First-principles data

Q: What does HSE06 + spin-orbit coupling give for valence-band holes in gallium(II) sulfide (#166)?
A: The peak thermoelectric power factor per relaxation time at room temperature is 7.3 ×10¹⁰ W/(m K² s), the peak thermoelectric power factor per relaxation time at 600 K is 18 ×10¹⁰ W/(m K² s) and the peak thermoelectric power factor per relaxation time at 900 K is 29 ×10¹⁰ W/(m K² s).

Task: estimate the r²SCAN + spin-orbit coupling result for electrons as charge carriers in La₅GaTe₈ (#82) (remark: The undoped crystal's own electrons and holes change the coefficient by 10 μV/K or more up to 10¹⁸ per cm³ at 900 K, and the second set's often at heavier doping and lower temperature too. Those values hang on the gap, and on giving electrons and holes the same relaxation time. r2SCAN usually makes a gap too narrow. HSE06 gives these bands a gap of 1.38 eV).
Answer: peak thermoelectric power factor per relaxation time at room temperature 7.7 ×10¹⁰ W/(m K² s), peak thermoelectric power factor per relaxation time at 600 K 21 ×10¹⁰ W/(m K² s) and peak thermoelectric power factor per relaxation time at 900 K 31 ×10¹⁰ W/(m K² s)

Q: What does r²SCAN + spin-orbit coupling give for valence-band holes in Sr₂Cu₂ZrS₅ (#12) (remark: The undoped crystal's own electrons and holes change the coefficient by 10 μV/K or more up to 10¹⁸ per cm³ at 300 K, up to 10¹⁹ at 600 K and up to 10²⁰ at 900 K, and the second set's often at heavier doping and lower temperature too. Those values, of which some even have their sign reversed, hang on the gap, and on giving electrons and holes the same relaxation time. r2SCAN usually makes a gap too narrow. HSE06 gives these bands a gap of 0.91 eV)?
A: The peak thermoelectric power factor per relaxation time at room temperature is 9.4 ×10¹⁰ W/(m K² s), the peak thermoelectric power factor per relaxation time at 600 K is 24 ×10¹⁰ W/(m K² s) and the peak thermoelectric power factor per relaxation time at 900 K is 37 ×10¹⁰ W/(m K² s).

Task: estimate the r²SCAN + spin-orbit coupling result for electrons as charge carriers in sodium hexanitroiridate(III) (#166) (remark: The electrons are so heavy that they may hop rather than move in bands, which the calculation assumes).
Answer: peak thermoelectric power factor per relaxation time at room temperature 12 ×10¹⁰ W/(m K² s), peak thermoelectric power factor per relaxation time at 600 K 9.9 ×10¹⁰ W/(m K² s) and peak thermoelectric power factor per relaxation time at 900 K 8.3 ×10¹⁰ W/(m K² s)

Task: estimate the r²SCAN + spin-orbit coupling result for valence-band holes in Ca₂Bi₂O₇ (#74) (remark: The undoped crystal's own electrons and holes change the coefficient by 10 μV/K or more up to 10¹⁹ per cm³ at 900 K, and the second set's often at heavier doping and lower temperature too. Those values, of which some even have their sign reversed, hang on the gap, and on giving electrons and holes the same relaxation time. r2SCAN usually makes a gap too narrow. HSE06 gives these bands a gap of 1.93 eV).
Answer: peak thermoelectric power factor per relaxation time at room temperature 19 ×10¹⁰ W/(m K² s), peak thermoelectric power factor per relaxation time at 600 K 27 ×10¹⁰ W/(m K² s) and peak thermoelectric power factor per relaxation time at 900 K 27 ×10¹⁰ W/(m K² s)

Q: What does r²SCAN + spin-orbit coupling give for electrons as charge carriers in Ag₂SnTeSe₂ (#36) (remark: The undoped crystal's own electrons and holes change the coefficient by 10 μV/K or more up to 10¹⁸ per cm³ at 600 K and up to 10¹⁹ at 900 K, and the second set's often at heavier doping and lower temperature too. Those values hang on the gap, and on giving electrons and holes the same relaxation time. r2SCAN usually makes a gap too narrow. HSE06 gives these bands a gap of 0.63 eV)?
A: The peak thermoelectric power factor per relaxation time at room temperature is 0.77 ×10¹⁰ W/(m K² s), the peak thermoelectric power factor per relaxation time at 600 K is 3.0 ×10¹⁰ W/(m K² s) and the peak thermoelectric power factor per relaxation time at 900 K is 8.1 ×10¹⁰ W/(m K² s).

Task: estimate the r²SCAN + spin-orbit coupling result for valence-band holes in BiInSe₂ (#160) (remark: The undoped crystal's own electrons and holes change the coefficient by 10 μV/K or more up to 10¹⁸ per cm³ at 300 K, up to 10¹⁹ at 600 K and up to 10²⁰ at 900 K, and the second set's often at heavier doping and lower temperature too. Those values hang on the gap, and on giving electrons and holes the same relaxation time. r2SCAN usually makes a gap too narrow. HSE06 gives these bands a gap of 0.20 eV).
Answer: peak thermoelectric power factor per relaxation time at room temperature 22 ×10¹⁰ W/(m K² s), peak thermoelectric power factor per relaxation time at 600 K 67 ×10¹⁰ W/(m K² s) and peak thermoelectric power factor per relaxation time at 900 K 110 ×10¹⁰ W/(m K² s)

Task: estimate the r²SCAN + spin-orbit coupling result for electrons as charge carriers in BaBiAlS₄ (#11).
Answer: peak thermoelectric power factor per relaxation time at room temperature 13 ×10¹⁰ W/(m K² s) and peak thermoelectric power factor per relaxation time at 600 K 15 ×10¹⁰ W/(m K² s)

Task: estimate the r²SCAN + spin-orbit coupling result for electrons as charge carriers in SrAu₂GeSe₄ (#23) (remark: The undoped crystal's own electrons and holes change the coefficient by 10 μV/K or more up to 10¹⁸ per cm³ at 900 K, and the second set's often at heavier doping and lower temperature too. Those values hang on the gap, and on giving electrons and holes the same relaxation time. r2SCAN usually makes a gap too narrow. HSE06 gives these bands a gap of 1.11 eV).
Answer: peak thermoelectric power factor per relaxation time at room temperature 8.3 ×10¹⁰ W/(m K² s), peak thermoelectric power factor per relaxation time at 600 K 19 ×10¹⁰ W/(m K² s) and peak thermoelectric power factor per relaxation time at 900 K 29 ×10¹⁰ W/(m K² s)

Q: What does HSE06 + spin-orbit coupling give for electrons as charge carriers in SrCa₄O₅ (#12)?
A: The peak thermoelectric power factor per relaxation time at room temperature is 11 ×10¹⁰ W/(m K² s), the peak thermoelectric power factor per relaxation time at 600 K is 31 ×10¹⁰ W/(m K² s) and the peak thermoelectric power factor per relaxation time at 900 K is 56 ×10¹⁰ W/(m K² s).

Q: What does r²SCAN + spin-orbit coupling give for valence-band holes in Sr₂CaSnSe₄ (#10)?
A: The peak thermoelectric power factor per relaxation time at room temperature is 9.3 ×10¹⁰ W/(m K² s), the peak thermoelectric power factor per relaxation time at 600 K is 23 ×10¹⁰ W/(m K² s) and the peak thermoelectric power factor per relaxation time at 900 K is 31 ×10¹⁰ W/(m K² s).